* Bi2Te7Cl8 (P-1): r2SCAN+rVV10 ⟨V_Bader⟩(Bi) 20.9 Å3, ⟨V_Bader⟩(Te) 34.2 Å3, ⟨V_Bader⟩(Cl) 29.6 Å3
* PdRuF5 (P-1): r2SCAN meta-GGA ⟨V_Bader⟩(Pd) 17.4 Å3, ⟨V_Bader⟩(Ru) 11.6 Å3, ⟨V_Bader⟩(F) 13.6 Å3
* Ni6Zn5Ge (Cmmm): r2SCAN meta-GGA ⟨V_Bader⟩(Ni) 11.9 Å3, ⟨V_Bader⟩(Zn) 11.1 Å3, ⟨V_Bader⟩(Ge) 13.1 Å3
* SrCo3P2 (C2/m): r2SCAN meta-GGA ⟨V_Bader⟩(Sr) 17.9 Å3, ⟨V_Bader⟩(Co) 11.6 Å3, ⟨V_Bader⟩(P) 18.6 Å3
* CaYAg4 (Cmmm): r2SCAN meta-GGA ⟨V_Bader⟩(Ca) 13.3 Å3, ⟨V_Bader⟩(Y) 16.3 Å3, ⟨V_Bader⟩(Ag) 24.7 Å3
* Ba3CdRe2O9 (P-3m1): r2SCAN meta-GGA ⟨V_Bader⟩(Ba) 21.8 Å3, ⟨V_Bader⟩(Cd) 12.7 Å3, ⟨V_Bader⟩(Re) 10.2 Å3, ⟨V_Bader⟩(O) 12.4 Å3
* C12H14Cl2N4Pd2 (P21/c): r2SCAN+rVV10 ⟨V_Bader⟩(Pd) 18.9 Å3, ⟨V_Bader⟩(C) 10.3 Å3, ⟨V_Bader⟩(N) 12.0 Å3, ⟨V_Bader⟩(H) 5.0 Å3, ⟨V_Bader⟩(Cl) 31.4 Å3
* LaIrI (P-3m1): r2SCAN+rVV10 ⟨V_Bader⟩(La) 22.1 Å3, ⟨V_Bader⟩(Ir) 24.1 Å3, ⟨V_Bader⟩(I) 48.9 Å3